DFT results

Cs2LiLa(BO3)2 (Pbcm) by r²SCAN => specific heat capacity at constant volume c_V (T = 298 K) 0.402 kJ/(kg K)
MgAgF5 (Imma, No. 74), (001)-oriented surface by r²SCAN (remark: may be polar) => surface energy 0.30 J/m^2
Ge4SiTe5 (R3m) by r²SCAN+rVV10 => ΔH_f 0.01 eV per atom
OsBeGe (P3112) by r²SCAN => ΔH_f -0.17 eV per atom
AlInY2 (P4/mmm, No. 123) by r²SCAN => number of electrons in occupied 4d states per Y atom 2.2, mean energy of the filled yttrium 4d states measured from the Fermi level -2.11 eV, number of electrons in occupied 5s states per In atom 1.1, mean energy of the filled indium 5s states measured from the Fermi level -5.99 eV, number of electrons in occupied 5p states per In atom 2.2, mean energy of the filled indium 5p states measured from the Fermi level -2.33 eV
Ga5Rh6Si (Immm, No. 71) by r²SCAN => volume per atom 13.4 Å^3/atom
Sn2Pb4Se5Te (P3m1, No. 156), under 8 GPa by PBEsol => volume strain ε_V -11.21 %
Bi2YbO4Cl (P4/mmm, No. 123), neutral Yb vacancy (VYb), 32 atoms per supercell, pure elements as reference by optPBE-vdW => defect formation energy 11.46 eV
BeZn3Te4 (I-42m, No. 121), antisite Be on the Zn sublattice (BeZn), Wyckoff 4d, x = 0, y = 0.5, z = 0.25, most favourable chemical potentials for this defect by r²SCAN+rVV10 with HSE06 band edges => defect formation enthalpy with the Fermi energy at midgap 0.04 eV
CaSiF6 (Fm-3m), electrons by HSE06+SOC => maximum S²σ/τ at 300 K 3.3 ×10¹⁰ W/(m K² s), maximum S²σ/τ at 600 K 9.3 ×10¹⁰ W/(m K² s), maximum S²σ/τ at 900 K 17 ×10¹⁰ W/(m K² s)
MoScO3 (P-1, No. 2) by HSE06 => volume per atom 11.6 Å^3/atom
niahite (NH4MnPO4·H2O) by r²SCAN+U+rVV10 => m_e* 0.48 mₑ